A Se-on-Zn antisite in ordered Cd0.5Zn0.5Se (Cm, monoclinic) (2a site at (0.75, 0, 0.24)) was studied in r2SCAN+rVV10 with HSE06 band edges (remark: further charges may be stable), where its ZPL (e⁻ capture at q = +1) equals 1.32 eV, its relaxation energy for electron capture in charge state +1 equals 0.46 eV, its average phonon energy ⟨ħω⟩ for electron trapping at a defect of charge +1 equals 20 meV, its HR factor S, lower limit (e⁻ capture, charge state +1) equals 22.8, its classical electron capture barrier ΔE_b (initial charge +1) equals 0.40 eV and its E_em (radiative e⁻ capture, initial charge +1) equals 0.86 eV.
Within r2SCAN+U+rVV10, C2H14CuF8N2O4V2 (P-1, triclinic) (remark: without LO-TO splitting) is found to have a highest Γ-point phonon frequency of 3445 cm⁻¹.
Within DFT-r2SCAN, tantalum nickel arsenide (TaNiAs) (Pnma, orthorhombic) is found to have an unsigned quadrupole coupling constant (QCC) of Ni of 6.08 MHz, a highest NQR transition frequency for Ni of 3.24 MHz, an As-site V_zz of 5.00 ×10²¹ V/m², an asymmetry parameter η of the As EFG tensor of 0.25, an unsigned quadrupole coupling constant (QCC) of As of 37.6 MHz and a highest NQR transition frequency for As of 19.0 MHz.
barium bismuth palladium oxide (Ba2BiPdO6) (C2/m, monoclinic) was studied in DFT-r2SCAN, where its largest sphere-integrated spin magnetisation equals 0.41 Bohr magnetons.
Y6GaTe3Se2 (C2/m, monoclinic) was studied in r2SCAN+rVV10, where its resistivity–mean free path product along the worst axis equals 35.8 ×10⁻¹⁶ Ω m².
Within r2SCAN+rVV10, cesium strontium calcium bromide (Cs3Sr2CaBr9) (P-3m1, trigonal) is found to have a computed minimum direct band gap of 5.08 eV.
Within PBEsol+DMFT, lithium lutetium nickel silicide (LiLuNiSi) (F-43m, cubic) is found to have a largest persistent d-electron local moment in the paramagnet of 0.000 Bohr magnetons and a largest instantaneous d-shell moment m_inst of 0.998 Bohr magnetons.
CsScH2As2O8 (P-1, triclinic) was studied in DFT-r2SCAN, where its C11 equals 65.2 GPa, its C12 equals 26.9 GPa, its C13 equals 25.9 GPa, its C22 equals 95.7 GPa, its C23 equals 36.8 GPa and its C33 equals 77.5 GPa.
Ni6Cu5Ga intermetallic (Immm, orthorhombic) was studied in DFT-r2SCAN, where its ω_p equals 5.00 eV, its root mean square (RMS) electron velocity on the Fermi surface equals 4.20 ×10⁵ m/s, its figure of merit ρ_0λ equals 9.04 ×10⁻¹⁶ Ω m², its minimum plasma energy ħω_p equals 4.58 eV, its highest plasma frequency ω_p in any direction equals 5.27 eV and its ρ_0λ along the best axis equals 8.31 ×10⁻¹⁶ Ω m².
RbMn4(PO4)3 (Pnnm, orthorhombic) was studied in r2SCAN+U, where its E_hull equals 0.0 meV atom⁻¹ and its ρ equals 3.65 g/cm3.
Within DFT-r2SCAN, YbPtP (P-6m2) is found to have a free-carrier plasma energy without interband screening of 3.03 eV, a total solar absorptance of an opaque surface of 48 % and a mean imaginary dielectric constant ε₂ due to interband transitions at wavelengths of 800 to 2500 nm of 23.
silver manganese selenide (Ag8MnSe6) (Pmn21, orthorhombic) was studied in DFT-r2SCAN, where its on-site magnetic moment m_Mn equals 3.53 Bohr magnetons.
Within DFT-r2SCAN, the (001) surface of Ca4N2S (Cmcm) (ending in Ca over N and, on the other side, ending in CaS over Ca) is found to have a mean surface excess energy per unit area of 0.84 J/m2, an unoccupied surface-state position below the conduction band edge of 0.56 eV and an average tensile surface stress (τ_11 + τ_22)/2 of 0.1 N/m.
Within r2SCAN+SOC, scandium aluminum carbide (ScAl3C3) (P63/mmc, hexagonal) (remark: The undoped crystal's own electrons and holes change the coefficient by 10 μV/K or more up to 10¹⁹ per cm³ at 600 K and up to 10²⁰ at 900 K, and the second set's often at heavier doping and lower temperature too. Those values, of which some even have their sign reversed, hang on the gap, and on giving electrons and holes the same relaxation time. r2SCAN usually makes a gap too narrow. HSE06 gives these bands a gap of 0.74 eV) is found to have an equilibrium electron-hole pair density of the undoped crystal at 300 K of 6.4e+16 cm^-3, an equilibrium electron-hole pair density of the undoped crystal at 600 K of 3.1e+18 cm^-3 and an equilibrium electron-hole pair density of the undoped crystal at 900 K of 1.5e+19 cm^-3.
The (11-20) face of potassium iridium fluoride (KIrF6) (R-3, rhombohedral) (outermost layer F, subsurface F, F and KIr) was studied in DFT-r2SCAN, where its local magnetic moment of the topmost Ir atoms equals 0.88 Bohr magnetons.
Mn2CoAl intermetallic (F-43m, cubic) (biaxially strained by +3% in the (110) plane, cell otherwise fixed) was studied in DFT-PBEsol (remark: doubtful; without LO-TO splitting), where its highest Γ-point phonon frequency equals 362 cm⁻¹.